[r²SCAN] PrSF in P4/nmm (remark: 4f levels left out): theoretical electronic band gap = 1.68 eV [experiment: optical gap 2.6 eV (tetragonal, PbFCl type, diffuse reflectance)]
[PBEsol] Al2Ni3PdTa2 in P3m1: V/N = 13.9 Å^3/atom
[r²SCAN] AuRbCsF6 in Cm: Au spin moment magnitude (with SOC) = 0.39 Bohr magnetons
[r²SCAN] PtYP in P6_3/mmc: unscreened free-carrier plasma energy ħω_p = 3.47 eV, lowest unscreened intraband plasma energy over electric-field directions = 3.37 eV, lowest plasmon energy = 16.64 eV, opaque-surface solar absorptance α_sol = 55 %, visible light transmission (VLT) through a 10 nm film = 37 %, spectral extent of optical hyperbolicity = 0.00 eV